Ca6CrN5 in P63/mcm by r2SCAN → shear modulus 33.1 GPa, Young's modulus 87.5 GPa, Poisson ratio 0.32, density 2.93 g/cm³, hydrostatic bulk modulus 82.5 GPa, universal anisotropy index 0.61
hexagonal YGaO3 in P63cm, Ti_Y (site 1 of 2), on 1 of 6 sublattice sites by PBEsol → substitution energy 2.6 eV